{"compound": "Rb2LiIrCl6", "space_group": "I4/m", "method": "PET-MAD-S 1.6 (machine-learned potential)", "remark": "doubtful", "volume of the conventional unit cell (Z = 2) [Å³]": 485.4}
{"compound": "YGe3N3", "space_group": "P-3m1", "method": "r2SCAN", "unit cell volume [Å³]": 223.4, "number of atoms in the cell": 14}